First-principles data

Within r2SCAN+rVV10, PdGa2I6Br2 (C2/m, No. 12) is found to have a unit-cell volume (22 atoms) of 807.2 Å³. GdBO3 (Pnma, No. 62) was studied in r2SCAN meta-GGA, where its unit-cell volume equals 221.6 Å³ and its number of atoms in the cell equals 20. Within r2SCAN meta-GGA, W9Si (P4/mbm, No. 127) is found to have a unit-cell volume of 1256 Å³ and a number of atoms in the cell of 80. Within r2SCAN+U, Co2Mn4O11 (C2/c, No. 15) is found to have a unit-cell volume (Z = 4) of 611.3 Å³. CoAgSn6 (R-3) was studied in GGA-PBEsol, where its unit-cell volume (hexagonal axes, 24 atoms) equals 565.7 Å³. Sr2TeBr2 (R-3m, No. 166) was studied in DFT-LDA, where its unit-cell volume (hexagonal axes) equals 512.9 Å³ and its number of atoms in the cell equals 15. Within GGA-PBEsol, Nb4WSi (P4/mcc) is found to have a unit-cell volume (12 atoms) of 206.0 Å³. K4EuMgTe4 (I222, No. 23) was studied in GGA-PBE, where its unit-cell volume (Z = 2) equals 851.8 Å³. Within HSE06 hybrid DFT, AlAsO4 (C2221, No. 20) is found to have a unit-cell volume of 389.0 Å³ and a number of atoms in the cell of 24. NdNiO3 (Pnma, No. 62) was studied in r2SCAN+U, where its unit-cell volume equals 223.0 Å³ and its number of atoms in the cell equals 20. Within BEEF-vdW, Cd2SnPbPAs3 (P1, No. 1) is found to have a unit-cell volume (8 atoms) of 241.0 Å³. Within r2SCAN+rVV10, Hf2AsTe2 (R-3m) is found to have a unit-cell volume (hexagonal axes) of 386.7 Å³, a number of formula units Z of 3 and a volume per atom of 25.78 Å³. Within MACE-MPA-0 (machine-learned potential), Ta6WSi7 (C2/m, No. 12) is found to have a unit-cell volume (28 atoms) of 440.8 Å³. LiPt2Ga4 (P4/mmm, No. 123) was studied in r2SCAN meta-GGA, where its unit-cell volume (Z = 1) equals 109.5 Å³. Pb2SnHfO6 (R3m, No. 160) was studied in SevenNet-l3i5 (machine-learned potential), where its unit-cell volume (hexagonal axes) equals 434.3 Å³ and its number of formula units Z equals 3. Within GGA-PBEsol, CoNi2Al3 (P21/m, No. 11) is found to have a unit-cell volume (Z = 2) of 139.0 Å³ and a volume per atom of 11.58 Å³. MgSnF6 (P312, No. 149) was studied in GGA-PBEsol, where its unit-cell volume equals 100.9 Å³ and its number of formula units Z equals 1. Within r2SCAN meta-GGA, Cd2Mn3O8 (C2/m, No. 12) is found to have a unit-cell volume of 291.5 Å³ and a number of formula units Z of 2. Within DFT-LDA, Ce4NiSb4 (I-42m, No. 121) is found to have a unit-cell volume (18 atoms) of 488.0 Å³. Within BEEF-vdW, Pb3Sn3Se2S4 (P1, No. 1) is found to have a unit-cell volume (Z = 1) of 353.8 Å³. ZrMn6Si6 (P6/mmm) was studied in r2SCAN meta-GGA, where its unit-cell volume (Z = 1) equals 168.7 Å³. Within SevenNet-l3i5 (machine-learned potential), Ta3HfO8 (I4/mmm, No. 139) (remark: doubtful: the cell's symmetry or starting geometry may have kept it from a lower structure) is found to have a unit-cell volume of 255.2 Å³ and a number of atoms in the cell of 24. Within PET-MAD-S 1.6 (machine-learned potential), BaZrO2Se (P4/mmm, No. 123) is found to have a unit-cell volume of 97.76 Å³ and a number of atoms in the cell of 5. Cu2AlRhO4 (C2/m) was studied in r2SCAN meta-GGA, where its unit-cell volume (Z = 2) equals 172.5 Å³ and its volume per atom equals 10.78 Å³. Within r2SCAN meta-GGA, Cu2Mo2O5 (Pmm2, No. 25) is found to have a unit-cell volume of 922.3 Å³ and a number of atoms in the cell of 72. Within r2SCAN meta-GGA, LiCaGe3 (P-3m1, No. 164) is found to have a unit-cell volume of 212.3 Å³ and a number of formula units Z of 2. Ga4Al2PSb5 (Cm, No. 8) was studied in PET-OMAD-S (machine-learned potential), where its unit-cell volume (Z = 2) equals 654.1 Å³ and its volume per atom equals 27.25 Å³. Within r2SCAN meta-GGA, MgPd2Cu2 (C2/m, No. 12) is found to have a unit-cell volume of 139.2 Å³, a number of formula units Z of 2 and a volume per atom of 13.92 Å³. Within GGA-PBE, AlCu (Cmmm, No. 65) is found to have a unit-cell volume of 55.83 Å³ and a number of formula units Z of 2. ReOs3Ir3H6 (P63/m, No. 176) was studied in r2SCAN meta-GGA, where its unit-cell volume (Z = 2) equals 249.3 Å³ and its volume per atom equals 9.590 Å³. CrV2O2F4 (Pmn21, No. 31) was studied in r2SCAN+U, where its unit-cell volume (Z = 2) equals 202.9 Å³ and its volume per atom equals 11.27 Å³. Within r2SCAN meta-GGA, Rb2OsO2F4 (C2/m, No. 12) is found to have a unit-cell volume of 294.8 Å³ and a number of formula units Z of 2.